Computed values

Within GGA-PBEsol, ordered Mg0.25Zn0.625Cd0.125Se (I-4m2) (large pair separation) is found to have a pair interaction energy (negative = attractive) of -0.028 eV.